According to DFT (r2SCAN), SrLaAg$_4$ (Immm) has an energy above the ground-state hull of 22 meV per atom, a cohesive energy of 3.14 eV per atom, an electronic density of states at the Fermi level N(E$_F$) of 0.77 per eV per atom, a bare Sommerfeld coefficient of 10.86 mJ/(mol K²) and a mass per unit volume of 7.09 g/cm^3.